First-principles data

Formula & Space group & System & Theory & Result & observed \\
\hline
ScAlSi & Cmcm & - & r²SCAN & absorptive part of the interband relative permittivity at 0.5 eV 19; absorptive part of the interband relative permittivity at 0.75 eV 26; absorptive part of the interband relative permittivity at 1 eV 34; absorptive part of the interband relative permittivity at 1.25 eV 29; absorptive part of the interband relative permittivity at 1.5 eV 26; absorptive part of the interband relative permittivity at 2 eV 24 & - \\
HgAg2GeTe4 & I-42m, no. 121 & - & PET-OMAD-S (machine-learned potential) & lowest optical-branch frequency at the BZ center (negative for an imaginary mode) 22.93 1/cm; direction-averaged lattice contribution to the thermal conductivity at room temperature 0.747 W/m-K; phonon thermal conductivity perpendicular to the c-axis at room temperature 0.759 W/m-K; c-axis κ_lat at room temperature 0.725 W/m-K; isotropic average of the lattice thermal conductivity tensor at room temperature in the absence of isotopic disorder 0.751 W/m-K & - \\
LaCdPS & R-3m & on the lattice of LaZnPS & HSE & calculated min. direct gap 1.980 eV & - \\
BiGa2In6 & C2/m, no. 12 & - & r²SCAN & Ga 4p PDOS per atom integrated over occupied states 2.1; centroid of the occupied Ga 4p PDOS (EF = 0) -3.53 eV; Bi 6s PDOS per atom integrated over occupied states 1.8; centroid of the occupied Bi 6s PDOS (EF = 0) -10.62 eV; Bi 6p PDOS per atom integrated over occupied states 2.9; centroid of the occupied Bi 6p PDOS (EF = 0) -2.83 eV & - \\
Y6Te5Se & C2/m, no. 12 & - & r²SCAN+rVV10 & Y–Se nearest-neighbor distance 2.76 Å; Y–Te nearest-neighbor distance 3.05 Å & - \\
Ti5Ga4 & P63/mcm & double counting: fixed, bands: pbesol, kelvin: 600 & PBEsol+DMFT at 600 K with a fixed double counting & magnetic-ion contribution to the states at the poorer edge of the DMFT gap (0 if there is no gap or a wide band sets it) 0.00 % & - \\
triclinic copper tungstate & - & - & r²SCAN0 & bulk modulus B 131 GPa & bulk modulus = 139 GPa \\
Nb3BaO7N & Cm, no. 8 & - & r²SCAN & single-crystal elastic constant C44 50.8 GPa; single-crystal elastic constant C55 22.2 GPa; single-crystal elastic constant C66 39.2 GPa; single-crystal elastic constant C15 -0.1 GPa; single-crystal elastic constant C25 2.4 GPa; single-crystal elastic constant C35 0.9 GPa & - \\